Computed values

## SrPd2Ga5 (space group #71)
DFT (r2SCAN) results
rms electron speed at EF: 0.87 ×10⁶ m/s
electron–phonon coupling-weighted log-average phonon energy ħω_log: 9.3 meV
α²F(ω)/ω-weighted RMS phonon energy: 12 meV
λ⟨(ħω)²⟩: 78 meV²
phonon energy at 50% of the integrated e-ph coupling strength λ: 8.6 meV
phonon cutoff energy: 36 meV